Computed values

DFT-r2SCAN run on ordered Rb0.5K0.5Sn2 [Imm2, #44] finished: flat-surface solar absorptance = 54 %, quasi-static Q_LSPR (−ε1/ε2) at 555 nm = 0.00, spectral reflectance at 555 nm = 45 %, daylight transmittance at a film thickness of 10 nm = 27 %, reflectivity difference ΔR between polarisations at λ = 555 nm = 23 points, ratio of the second-largest to the largest principal plasma energy = 0.95
DFT-r2SCAN run on Mn2Fe2O5 [C2/m, #12] finished: density ρ = 5.11 g cm⁻³, E_compound − E_competing phases = 54 meV/atom, cohesion energy = 5.11 eV atom⁻¹, DOS at the Fermi level = 0.09 per eV per atom
DFT-r2SCAN run on CsNiO2 [Cmce, #64] finished: net spin moment = 0.00 μ_B/atom
DFT-r2SCAN run on AlCrVS4 [Imma, #74] finished: ΔEf = -1.21 eV atom⁻¹
DFT-r2SCAN run on PtPb2 [Fm-3m, #225] finished: net spin moment = 0.00 μ_B/atom
DFT-PBEsol run on SnTe [R-3m, #166], with the lattice vectors of GeTe (remark: doubtful) finished: electronic density of states near the Fermi level (within about 0.2 eV) = 0.117 states/eV per atom
DFT-r2SCAN run on Rh2Pd4H [P-3m1] finished: V/N = 12.9 Å³/atom
DFT-PBE run on LiYPtSn [F-43m, #216] finished: density ρ = 8.89 g cm⁻³, E_compound − E_competing phases = -29 meV/atom, cohesion energy = 4.54 eV atom⁻¹